Computed values

crystal & space group & case & method & remark & result \\
\hline
Zr4N5 & I4/m & - & r2SCAN & - & states at the Fermi level 0.19 per eV per atom \\
a-Al₂O₃/largely disordered Ta₃Sr interface, with 7 O/nm² at the interface & - & - & r2SCAN & a learned potential made the glass & work function of the parted electrode 2.815 eV \\
TiP₂Se₆ & #146 & - & r2SCAN & - & refractive indices for light polarised (across c) 3.218; refractive indices for light polarised (along c) 2.488 \\
TiMo₃ & #71 & - & r2SCAN & - & density of states within about 0.2 eV of the Fermi level 0.620 states/eV per atom; mean Fermi velocity 5.070 10⁵ m/s; Drude plasma energy (mean over directions) 6.170 eV; resistivity times mean free path, ρλ (mean over directions) 8.647 10⁻¹⁶ Ω m² \\
VAlAsO & #129 & - & r2SCAN + SOC & - & orbital moments (spins along c, V) -0.011 μB; orbital moments (spins along a, V) -0.010 μB \\
CuPtO₂ & #53 & - & r2SCAN & - & net moment 0.00 μB per atom \\
LiTiPtIn & #216 & - & HSE06 & - & calculated band gap 0.00 eV \\
Tl₅GaS₄ & #59 & - & r2SCAN+rVV10 & - & volume 28.9 Å³ per atom \\
Ra₂NiTe₃O₁₂ & #166 & - & r2SCAN+U & - & net moment 0.00 μB per atom \\
NaSr2LaTi4O12 & P-42m & - & r2SCAN & - & quadrupole coupling size (La) 43.1 MHz; highest NQR line (La) 9.23 MHz; field gradient Vzz (Ti) -1.01 ×10²¹ V/m²; field gradient's asymmetry (Ti) 0.56; quadrupole coupling size (Ti) 6.02 MHz; highest NQR line (Ti) 1.25 MHz \\
GdNiSn & #62 & - & r2SCAN & - & mean interband ε2 from 800 to 2500 nm 22 \\
Ba₃(VO)₂(PO₄)₄ & #2 & F on the O site, 2i site at (0.27, 0.69, 0.98), in equilibrium with the host's decomposition products & r2SCAN with HSE06 band edges & further charges may be stable & formation energy with Fermi level in mid gap -0.05 eV \\
TaW6Mo5 & Immm & - & r2SCAN & - & resistivity times mean free path along worst axis 11.5 ×10⁻¹⁶ Ω m² \\
GeHfS2Te2 & P-3m1 & - & HSE06 & - & density of states within about 0.2 eV of the Fermi level 0.202 states/eV per atom \\
Co₂Ni₃As₂ & #72 & - & r2SCAN & - & states at the Fermi level per eV per atom of its element (Co 3d) 0.75; states at the Fermi level per eV per atom of its element (Ni 3d) 0.57; states at the Fermi level per eV per atom of its element (As 4s) 0.033; states at the Fermi level per eV per atom of its element (As 4p) 0.18 \\
Lu₃ScO₆ & #148 & T/K = 600 & r2SCAN & - & lattice thermal conductivity 6.0 W/(m K); isotopically pure lattice thermal conductivity 6.0 W/(m K); lattice thermal conductivity in 100 nm grains 3.7 W/(m K); lattice thermal diffusivity 2.1 mm²/s; isochoric heat capacity 2.91 MJ/(m³ K); heat capacity weighted anharmonic linewidth percent of frequency 3.2 \\
Sn₂SSe & #141 & - & BEEF-vdW & - & lowest optical phonon at the zone centre (negative if imaginary) -84.79 cm⁻¹ \\
Pd2ZnIn2 & P-3m1 & - & r2SCAN & - & shear modulus 41.0 GPa; Young's modulus 110 GPa; Poisson ratio 0.34; density 9.16 g/cm³; hydrostatic bulk modulus 112 GPa; universal anisotropy index 0.53 \\
Ag₆PbSnGe₆Si₂P₁₂ & #8 & - & r2SCAN & - & calculated band gap 0.49 eV \\
MgCr₅O₈ & #216 & - & PBEsol & - & net moment 1.14 μB per atom \\
amorphous ZrSiO₄ & - & B on the Si site, site-averaged & HSE06 & this method missed its lab check; a learned potential made the glass & vertical level above valence band (charge 0 to -1) 3.11 eV; vertical level below conduction band (charge 0 to -1) 2.50 eV \\
PdIn₃ & #63 & - & r2SCAN & metallic, and in good metals electrons carry most of the heat & bulk over shear modulus 2.97; longitudinal sound speed 3.53 km/s; transverse sound speed 1.70 km/s; mean sound speed 1.91 km/s; Debye temperature 204 K; minimum lattice thermal conductivity 0.50 W/(m K) \\
BeSnP₂ & #122 & - & r2SCAN with HSE06 band edges & - & p type limit above valence band -0.10 eV; n type limit below conduction band -0.05 eV \\
orthorhombic CaTiO3 & Pnma & - & r2SCAN & - & Frohlich coupling (hole) 4.4; Frohlich coupling (electron) 2.1 \\
ZrNiAuAl & #186 & - & r2SCAN & - & interband ε2 (3 eV) 17; interband ε2 (5 eV) 10 \\
ZrTiNb₁₄ & #65 & - & r2SCAN & - & nearest neighbours (Nb–Nb) 2.77 Å; nearest neighbours (Ti–Nb) 2.89 Å; nearest neighbours (Zr–Nb) 2.89 Å \\
BaCu₂Ga₅ & #71 & - & r2SCAN & - & energy of formation -0.30 eV per atom \\
Co7O2(AsO6)(AsO4) & Imma & - & r2SCAN+U & - & rms displacement at 298 K (Co, a) 0.074 Å; rms displacement at 298 K (Co, b) 0.069 Å; rms displacement at 298 K (Co, c) 0.075 Å; rms displacement at 298 K (As, a) 0.059 Å; rms displacement at 298 K (As, b) 0.060 Å; rms displacement at 298 K (As, c) 0.060 Å \\
Fe₂PdPt & #65 & - & r2SCAN & - & energy of formation -0.24 eV per atom \\
Ti₄FeAu₃ & #123 & - & MACE-MPA-0 (machine-learned potential) & without LO-TO splitting & top optical phonon 268 cm⁻¹ \\
Ti₂FeCo₂IrAl₂ & #115 & - & r2SCAN & - & bulk modulus 184 GPa \\
cubic lithium bromide (110) covered by tetragonal copper gallium sulfide (110) & - & - & r2SCAN+rVV10 & - & work of separation 0.681 J/m²; shortest distance across 2.52 Å; interface dipole 0.880 eV \\